DFT results

SrNiSi3 in I4mm by PBEsol+DMFT -> electronic specific heat coefficient 4.020 mJ/(mol K²)